Q: What does DD-r2SCANH with spin-orbit coupling give for KSbF6 [P-31c]?
A: The excess of the least direct gap over the band gap by DD-r2SCANH is 0.02 eV.

Task: estimate the DD-r2SCANH with spin-orbit coupling result for Ag2CdI4 [I-42m].
Answer: excess of the least direct gap over the band gap by DD-r2SCANH 0.00 eV

Q: What does DD-r2SCANH with spin-orbit coupling give for Ge2(SH)2S3 [Fdd2]?
A: The excess of the least direct gap over the band gap by DD-r2SCANH is 0.02 eV.

Task: estimate the DD-r2SCANH with spin-orbit coupling result for PbGeO3 [R-3].
Answer: excess of the least direct gap over the band gap by DD-r2SCANH 0.44 eV

Q: What does DD-r2SCANH with spin-orbit coupling give for RbTaF6 [R-3]?
A: The excess of the least direct gap over the band gap by DD-r2SCANH is 0.02 eV.

Task: estimate the DD-r2SCANH with spin-orbit coupling result for PbMg(CO3)2 [R-3].
Answer: excess of the least direct gap over the band gap by DD-r2SCANH 0.11 eV

Task: estimate the DD-r2SCANH with spin-orbit coupling result for RbCuBr2 [P42/m].
Answer: excess of the least direct gap over the band gap by DD-r2SCANH 0.00 eV

Task: estimate the DD-r2SCANH with spin-orbit coupling result for Pb2BeO3 [R32].
Answer: excess of the least direct gap over the band gap by DD-r2SCANH 0.54 eV